Calculated properties

PBEsol run on Bi1 Te3 Y4 [I4/mmm, no. 139] finished: unit cell volume = 458.4 Å³, number of atoms in the cell = 16, volume per atom = 28.65 Å³